Ba2 Cu3 F12 [P-1] | PBEsol+U | ε(0): 10.2
Al1 Au1 Te2 [Pccm], hole transport | HSE06 with spin–orbit coupling | Seebeck coefficient S at T = 900 K and doping concentration 1e+18 cm⁻³: 577 uV/K | Seebeck coefficient S at T = 900 K and doping concentration 1e+19 cm⁻³: 381 uV/K | Seebeck coefficient S at T = 900 K and doping concentration 1e+20 cm⁻³: 203 uV/K | Seebeck coefficient S at T = 900 K and doping concentration 1e+21 cm⁻³: 93 uV/K
Hf1 P2 Sr1 [R3m], neutral strontium vacancy, calculated in a cell of 28 atoms | r2SCAN | near-Fermi-level density of states (DOS, window half-width ≈ 0.4 eV): 0.230 states/eV per atom
Ag1 Ga1 Se4 Zn2 [I-42m], selenium vacancy | r²SCAN with HSE06 band edges | charge-state transition level (2+/0) referenced to the VBM: 0.71 eV | charge-state transition level (2+/0) under the CBM: 1.13 eV